Computed values

SnSi3 in P3m1 by PBEsol → unit-cell volume 93.13 Å³, number of formula units Z 1
Li2O in Fm-3m by PBEsol+D3(BJ) → volume of the conventional unit cell 94.08 Å³, number of atoms in the cell 12, volume per atom 7.840 Å³
face-centered cubic elemental lead by MACE-MPA-0 (machine-learned potential) → unit cell volume 125.1 Å³, number of atoms in the cell 4
Fr1 K2 Nb1 O4 in No. 121 by r2SCAN → unit cell volume 351.5 Å³, number of formula units Z 2, volume per atom 21.97 Å³
C1b MnAuSb by revPBE (remark: not the ground state) → conventional cell volume (12 atoms) 276.4 Å³, volume per atom 23.03 Å³
Lu1 Mg1 Zn1 in No. 189 by r2SCAN → unit cell volume (9 atoms) 191.4 Å³
K1 Rb1 Se4 Te1 in No. 8 by r²SCAN+rVV10 → volume of the unit cell 430.8 Å³, number of formula units Z 2, volume per atom 30.77 Å³
Mo3 S2 Se4 in No. 8 by rev-vdW-DF2 → unit-cell volume 351.8 Å³, number of formula units Z 2